CaGeO2(OH)2 (space group Cc) was studied in r2SCAN, where its distance to the convex hull equals 0.0 meV atom⁻¹, its atomisation energy per atom equals 4.73 eV per atom and its mass density equals 3.55 g/cc.
Nd3Co11B4 (space group P6/mmm) was studied in r2SCAN, where its mass density equals 8.48 g/cc, its E_hull (compound itself excluded from the hull) equals 73 meV atom⁻¹ and its electronic DOS g(E_F) equals 0.71 per eV per atom.
Within r2SCAN, AgTaO3 (space group R3c) is found to have a silver 4d occupation number per atom of 9.9, a VBM-referenced center of mass of the occupied Ag 4d partial DOS of -1.24 eV, a tantalum 5d occupation number per atom of 2.3, a VBM-referenced center of mass of the occupied Ta 5d partial DOS of -4.59 eV, an oxygen 2p occupation number per atom of 5.0 and a VBM-referenced center of mass of the occupied O 2p partial DOS of -3.14 eV.
Ba2YTaO6 (space group I4/m) was studied in r2SCAN, where its distance to the convex hull equals 0.0 meV atom⁻¹, its atomisation energy per atom equals 6.80 eV per atom, its mass density equals 7.05 g/cc and its ΔH_f (incl. SOC) equals -3.476 eV per atom.
Mg2Zn3Ga8 (space group No. 12) was studied in r2SCAN, where its average Mg Bader charge equals 1.56 e, its average Zn Bader charge equals -0.06 e and its average Ga Bader charge equals -0.37 e.
Sc4Rh2PdIn (space group No. 166) was studied in r2SCAN, where its Sc-3d N(E_F) per eV per Sc atom equals 0.48, its Rh-4d N(E_F) per eV per Rh atom equals 0.45, its Pd-4d N(E_F) per eV per Pd atom equals 0.29, its In-5s N(E_F) per eV per In atom equals 0.059 and its In-5p N(E_F) per eV per In atom equals 0.48.
Within r2SCAN+rVV10, (NH4)2SnCl6 (space group Fm-3m) is found to have a calculated bandgap of 2.78 eV.
Within r2SCAN, TaIr2 (space group No. 65) (uniaxially strained by -3% along [100]) is found to have a cell parameter a of 3.814 Å, a unit-cell edge length b of 12.19 Å, a c-axis lattice parameter of 3.911 Å, a mass density of 20.66 g/cc, an avg. NN distance r_NN of 2.716 Å and a shortest Ir–X distance (X in the first shell) of 2.699 Å.
Na2Li2SrP2 (space group No. 166) was studied in HSE06, where its V/N equals 20.8 Å³/atom.
Within r2SCAN, LaCo2Sb2 (space group I4/mmm) is found to have an average La Bader charge of 1.52 e, an average Co Bader charge of -0.23 e and an average Sb Bader charge of -0.53 e.
Fe9Al15O32 (space group C2) was studied in r2SCAN+U, where its C11 equals 347 GPa, its C12 equals 148 GPa, its C13 equals 125 GPa, its C22 equals 339 GPa, its C23 equals 120 GPa and its C33 equals 363 GPa.
Mo2RhPt (space group Pmm2) was studied in r2SCAN, where its V_zz at the Rh nucleus equals 1.53 ×10²¹ V/m² and its asymmetry parameter of the electric field gradient at Rh equals 0.64.
BaCaNiF7 (space group No. 14) was studied in r2SCAN+U, where its V/N equals 13.9 Å³/atom.
Within r2SCAN, ScPd4Al3 (space group No. 166) is found to have an average Sc Bader charge of 1.64 e, an average Pd Bader charge of -1.62 e and an average Al Bader charge of 1.61 e.
Within r2SCAN, TaNi4Pt (space group F-43m) is found to have a Re(ε) at 633 nm of -4.5 and an ε_2 at 633 nm of 26.
Within TASK, MnTcF6 (space group No. 225) (alternating spin-up and spin-down (111) planes) is found to have a total magnetic moment per atom of 0.00 μB per atom.